We ran DFT-r2SCAN on orthorhombic calcium magnesium sulfide CaMgS<sub>2</sub> (Cmcm, No. 63) (remark: elastically unstable) and found that its theoretical density is 2.39 g cm⁻³. We ran DFT (LDA) on rhombohedral Mg<sub>2</sub>PH (R-3m, No. 166) (remark: without LO-TO splitting) and found that its highest-frequency Γ mode without LO–TO splitting is 715 cm⁻¹. We ran r2SCAN + SOC on monoclinic CuInSeS (Cc, No. 9) (remark: The undoped crystal's own electrons and holes change the coefficient by 10 μV/K or more up to 10¹⁸ per cm³ at 300 K, up to 10¹⁹ at 600 K and up to 10²⁰ at 900 K, and the second set's often at heavier doping and lower temperature too. Those values, of which some even have their sign reversed, hang on the gap, and on giving electrons and holes the same relaxation time. r2SCAN usually makes a gap too narrow. HSE06 gives these bands a gap of 1.00 eV) and found that its thermopower S (undoped, T = 300 K) is -318 μV/K, its thermopower S (undoped, T = 600 K) is -148 μV/K and its thermopower S (undoped, T = 900 K) is -102 μV/K. We ran DFT-r2SCAN on Ag3AuF12 (P-1) and found that its cell volume per atom is 14.4 Å3/atom.